DFT results

Q: What does DFT (r2SCAN) give for SrYPd4In2 in P-6m2?
A: The E_form is -0.78 eV atom⁻¹.

Task: estimate the r²SCAN+U result for monoclinic potassium lithium plutonium chloride (K₂LiPuCl₆) in P2₁/c, No. 14.
Answer: E_form -2.30 eV atom⁻¹

Task: estimate the DFT (r2SCAN) result for monoclinic yttrium zirconium nitride (Y₅ZrN₄) in C2/m, No. 12.
Answer: E_form -1.50 eV atom⁻¹

Task: estimate the r²SCAN+rVV10 result for tetragonal WNi₃MgZn intermetallic in I4/mmm, No. 139.
Answer: E_form -0.09 eV atom⁻¹

Q: What does DFT (r2SCAN) give for hexagonal Ni₂ZrGa intermetallic in P6₃/mmc, No. 194?
A: The E_form is -0.61 eV atom⁻¹.

Task: estimate the hybrid DFT (HSE06) result for rhombohedral Au3 Nb1 Se3 Te1 in R3m, No. 160.
Answer: E_form -0.42 eV atom⁻¹

Q: What does DFT (r2SCAN) give for a substitutionally disordered alloy of Sc₅Si₀.₇₅Ga₂.₂₅ in P6₃/mcm, No. 193?
A: The E_form is -0.65 eV atom⁻¹.

Task: estimate the DFT (r2SCAN) result for tetragonal B2 C2 Eu1 in I4/mcm, No. 140.
Answer: E_form -0.46 eV atom⁻¹

Q: What does DFT (r2SCAN) give for orthorhombic Sc₂ZrFe intermetallic in Cmcm, No. 63?
A: The E_form is 0.01 eV atom⁻¹.

Task: estimate the PBEsol+D3(BJ) result for C4S6 in P21/c (remark: doubtful: it includes the strain energy of another functional's geometry).
Answer: E_form 0.22 eV atom⁻¹

Q: What does DFT (r2SCAN) give for cubic magnesium cadmium oxide (MgCd₃O₄) in P4̄3m, No. 215?
A: The E_form is -1.58 eV atom⁻¹.

Task: estimate the DFT (PBEsol) result for TaRh2Cu in Pmmm.
Answer: E_form -0.41 eV atom⁻¹

Q: What does DFT (r2SCAN) give for orthorhombic Ag₃ZnAl₂ intermetallic in Imma, No. 74?
A: The E_form is 0.00 eV atom⁻¹.

Task: estimate the r²SCAN+rVV10 result for triclinic C₁₆H₁₈Cu₃N₂O₁₈P₄ in P1̄, No. 2.
Answer: E_form -0.80 eV atom⁻¹

Task: estimate the r²SCAN+rVV10 result for Hf2CoAl4 in Cm (remark: doubtful: it includes the strain energy of another functional's geometry).
Answer: E_form -0.25 eV atom⁻¹

Q: What does hybrid DFT (HSE06) give for monoclinic indium tin oxide (In₈Sn₂O₁₅) in C2/c, No. 15?
A: The E_form is -1.50 eV atom⁻¹.